{"compound": "BZO", "space_group": "No. 167", "method": "r²SCAN", "energy above hull [meV/atom]": 0.0, "cohesive energy [eV/atom]": 6.85, "density [g/cm³]": 6.18, "lab value": "BaZrO3 (cubic, Pm-3m): density 6.26 g/cm³ (theoretical (X-ray) density)"}